According to PET-OMAD-S+D3(BJ) (machine-learned potential), AlWO4 [C2/m, No. 12] has a unit-cell volume of 235.4 Å³ and a number of atoms in the cell of 24. At the r2SCAN+rVV10 level, La2SbO [P4/nmm, No. 129] shows a unit-cell volume of 205.3 Å³ and a number of atoms in the cell of 8. According to PBEsol, Fe2Se2S [C2] has a unit-cell volume of 295.0 Å³, a number of formula units Z of 4 and a volume per atom of 14.75 Å³. At the r2SCAN+rVV10 level, Rb2CeThS4 [P2/m] shows a unit-cell volume (Z = 1) of 231.4 Å³. According to MS0, SnGeSi10 [P3m1, No. 156] has a unit-cell volume (12 atoms) of 256.6 Å³ and a volume per atom of 21.38 Å³. According to r2SCAN, AgTe3 [P21/c, No. 14] has a unit-cell volume of 574.2 Å³ and a number of formula units Z of 4. According to r2SCAN+rVV10, C12H6Cl2N4O5 [P-1, No. 2] has a unit-cell volume (58 atoms) of 677.4 Å³. According to r2SCAN, In3CuPt2Y3 [P-62m, No. 189] has a unit-cell volume of 191.6 Å³ and a number of atoms in the cell of 9. According to vdW-DF-cx, Au7V [Fm-3m, No. 225] has a unit-cell volume (32 atoms) of 553.2 Å³ and a volume per atom of 17.29 Å³. At the r2SCAN+rVV10 level, V5B6 [Cmmm] shows a unit-cell volume (22 atoms) of 189.0 Å³. According to HSE06, TaCaF7 [Pmmn, No. 59] has a unit-cell volume of 278.1 Å³, a number of formula units Z of 2 and a volume per atom of 15.45 Å³. At the MACE-MPA-0 (machine-learned potential) level, La5Ge3 [P63/mcm] shows a unit-cell volume of 478.8 Å³ and a number of atoms in the cell of 16. At the PBEsol level, Cu2LuLaO5 [Cm, No. 8] shows a unit-cell volume of 229.3 Å³, a number of formula units Z of 2 and a volume per atom of 12.74 Å³. At the LDA level, In2CS [P-4m2, No. 115] shows a unit-cell volume (Z = 1) of 80.68 Å³ and a volume per atom of 20.17 Å³. According to PBE, PdNi3 [Pmmn, No. 59] has a unit-cell volume of 96.90 Å³ and a number of atoms in the cell of 8. According to PBE, Rb2SrPbBr6 [P21/c] has a unit-cell volume (Z = 2) of 799.3 Å³.